According to DD-r²SCANH with spin-orbit coupling, Al2CaO6Th (space group Pmn21) has an Eg^dir − Eg (DD-r2SCANH) of 0.00 eV.

At the DD-r²SCANH with spin-orbit coupling level, α-MoO3 shows an Eg^dir − Eg (DD-r2SCANH) of 0.98 eV.

At the DD-r²SCANH with spin-orbit coupling level, wolframite InO4Ta shows an Eg^dir − Eg (DD-r2SCANH) of 0.18 eV.

At the DD-r²SCANH with spin-orbit coupling level, BF4Tl (space group Pnma) shows an Eg^dir − Eg (DD-r2SCANH) of 0.05 eV.

At the DD-r²SCANH with spin-orbit coupling level, RbBaBO3 (space group C2/m) shows an Eg^dir − Eg (DD-r2SCANH) of 0.05 eV.

According to DD-r²SCANH, CaLiN (space group Pnma) has an Eg^dir − Eg (DD-r2SCANH) of 0.00 eV.

At the DD-r²SCANH with spin-orbit coupling level, CdNa2Se2 (space group P21/m) shows an Eg^dir − Eg (DD-r2SCANH) of 0.00 eV.

According to DD-r²SCANH with spin-orbit coupling, RbVTeO6 (space group Ima2) has an Eg^dir − Eg (DD-r2SCANH) of 0.09 eV.

At the DD-r²SCANH with spin-orbit coupling level, O3SrTe (space group P1) shows an Eg^dir − Eg (DD-r2SCANH) of 0.07 eV.

According to DD-r²SCANH with spin-orbit coupling, rosiaite-type CaO6Sb2 has an Eg^dir − Eg (DD-r2SCANH) of 0.31 eV.

According to DD-r²SCANH with spin-orbit coupling, Cl6RaSr2 (space group Immm) has an Eg^dir − Eg (DD-r2SCANH) of 0.14 eV.

At the DD-r²SCANH level, Mg(ClO4)2·4H2O (space group C2/m) shows an Eg^dir − Eg (DD-r2SCANH) of 0.11 eV.

At the DD-r²SCANH with spin-orbit coupling level, Cd2Na2O6Te (space group C2/m) shows an Eg^dir − Eg (DD-r2SCANH) of 0.09 eV.

According to DD-r²SCANH, h-BN (space group P63/mmc) has an Eg^dir − Eg (DD-r2SCANH) of 0.51 eV.

According to DD-r²SCANH, O4PSc (space group F-43m) has an Eg^dir − Eg (DD-r2SCANH) of 0.00 eV.

At the DD-r²SCANH with spin-orbit coupling level, As2K2Si (space group Ibam) shows an Eg^dir − Eg (DD-r2SCANH) of 0.33 eV.

At the DD-r²SCANH with spin-orbit coupling level, HfK2Se3 (space group C2/m) shows an Eg^dir − Eg (DD-r2SCANH) of 0.25 eV.

According to DD-r²SCANH with spin-orbit coupling, Hg4Mg6P10Sr5 (space group C2/m) has an Eg^dir − Eg (DD-r2SCANH) of 0.00 eV.

At the DD-r²SCANH with spin-orbit coupling level, BaCu7K3S6 (space group C2/m) shows an Eg^dir − Eg (DD-r2SCANH) of 0.00 eV.

At the DD-r²SCANH with spin-orbit coupling level, m-HfO2 shows an Eg^dir − Eg (DD-r2SCANH) of 0.07 eV.

At the DD-r²SCANH level, BH4K (space group F-43m) shows an Eg^dir − Eg (DD-r2SCANH) of 0.00 eV.

At the DD-r²SCANH with spin-orbit coupling level, AgCu2TaS4 (space group P-42m) shows an Eg^dir − Eg (DD-r2SCANH) of 0.57 eV.

At the DD-r²SCANH with spin-orbit coupling level, half-Heusler LiPZn shows an Eg^dir − Eg (DD-r2SCANH) of 0.77 eV.

At the DD-r²SCANH with spin-orbit coupling level, BaClI (space group Pnma) shows an Eg^dir − Eg (DD-r2SCANH) of 0.00 eV.